DFT results

We ran PET-OMAD-S (machine-learned potential) on NaLiS in P4/nmm and found that its lowest optical phonon at the zone centre (negative if imaginary) is 138.7 cm⁻¹, its mean linear thermal expansion coefficient at 300 K is 29.41 10⁻⁶/K, its thermal expansion coefficient across the c axis at 300 K is 23.04 10⁻⁶/K, its thermal expansion coefficient along the c axis at 300 K is 42.15 10⁻⁶/K, its mean Grüneisen parameter at 300 K is 1.493 and its heat capacity at constant pressure at 300 K is 68.88 J/(mol K).